First-principles data

Crystal; Symmetry; System; Method; Remark; Result
lithium iron(III) pyrophosphate (LiFeP₂O₇); P2₁, monoclinic; at 300 K; r2SCAN+U; -; "phonon thermal conductivity in the a direction inside one 100 nm grain 3.1 W/mK; κL along b in a single 100 nm grain 2.6 W/mK; lattice contribution to the thermal conductivity along c within one grain of size 100 nm 2.7 W/mK"
GeS₄Sc₆; Cmcm, orthorhombic; -; r2SCAN; -; "shear modulus 48.6 GPa; modulus of elasticity 125 GPa; Poisson ratio 0.29; ρ 3.79 g/cc; K 97.0 GPa"
ordered Si₀.₅Sn₀.₅O₂; Cmmm, orthorhombic; -; r2SCAN; -; "min. optical phonon freq. at Γ (imag. as negative) 150.3 cm-1; lattice thermal conductivity at 300 K, averaged over x, y and z 29.45 W/mK; orientation-averaged phonon thermal conductivity at 300 K for isotopically pure material 30.61 W/mK"
Nb₂NiRuSn₂; I4̄2d, tetragonal; -; r2SCAN; -; "vibrational free energy at 50 K 33 meV/atom; vibrational free energy at 100 K 30 meV/atom; vibrational free energy at 200 K 14 meV/atom; vibrational free energy at 298 K -13 meV/atom; vibrational free energy at 600 K -139 meV/atom; vibrational free energy at 1000 K -365 meV/atom"
Mg2B24C; P-4n2; -; r2SCAN with HSE06 band edges; -; "p-type doping limit above the VBM -0.38 eV; n-type doping limit below the CBM 1.44 eV"
Ra2HoAsO6; Fm-3m; elements: metals; r2SCAN; -; formation energy E_f of the most favorable swap defect between two different elements 2.20 eV
CdPSbSn; Cc, monoclinic; C replacing Sb; HSE06; -; "charge-state transition level (−1/0) referenced to the VBM 0.02 eV; charge-state transition level (−1/0) under the CBM 0.57 eV"
amorphous Ta50Ti32Bi18 oxide; -; -; r2SCAN+rVV10; a learned potential made the glass; mass density 7.01 g/cc
Sc5SbTe5; Cm; -; r2SCAN; -; bulk modulus K 53 GPa
CrH₅K₂; P4/mmm, tetragonal; -; r2SCAN shifted to the HSE06 gap; -; "index of refraction at 589 nm for light polarized perpendicular to the c-axis 1.68; index of refraction along c at a wavelength of 589 nm 1.70"
Ba2Mg4AgGe3; P-4m2; -; r2SCAN; -; "electric field gradient Vzz at Ba -4.07 ×10²¹ V/m²; asymmetry parameter of the electric field gradient at Ba 0.87; absolute value of eQV_zz/h at the barium nucleus 23.3 MHz; highest ν_NQR(Ba) 13.0 MHz; electric field gradient Vzz at Ag 12.7 ×10²¹ V/m²; asymmetry parameter of the electric field gradient at Ag 0.00"
NaCoF3; Cmcm; -; r2SCAN+U; -; "shear modulus 30.3 GPa; modulus of elasticity 79.6 GPa; Poisson ratio 0.31; ρ 4.05 g/cc; K 70.1 GPa; universal anisotropy index (5G_V/GR + KV/KR − 6) 0.77"
AsAuMg₂; Amm2, orthorhombic; -; r2SCAN; -; DOS(EF) (with SOC) 0.26 per eV per atom
Ca₅O₆Sr; C2/m, monoclinic; -; r2SCAN; -; "ν of the strongest IR band 242 cm-1; integrated intensity of the strongest infrared absorption band 1643 km/mol; total integrated IR intensity 8204 km/mol; highest infrared-active longitudinal optical mode frequency 552 cm-1"
Ag₂Au₃Pd; Fddd, orthorhombic; -; r2SCAN; -; "avg. Bader vol. (Pd) 16.4 Å³; avg. Bader vol. (Ag) 15.4 Å³; avg. Bader vol. (Au) 18.1 Å³"
AsSe₂TeY₄; P2/m, monoclinic; -; r2SCAN+rVV10; -; formation energy from the elements -1.89 eV per atom